Calculated properties

lithium iron fluoride (LiFeF4) (I-4, no. 82) by r2SCAN+U (remark: the magnetic order is undecided) -> net moment per formula unit 0.00 μB
Ti8W7 (P42/mnm) by r2SCAN -> total magnetic moment per formula unit 0.00 μB
Mn2NiH6 (Immm) by r2SCAN -> total spin moment per formula unit 5.95 μB
AlIn2Li2Ge2As (Cmc2_1, no. 36) by r2SCAN -> total spin moment per formula unit 0.00 μB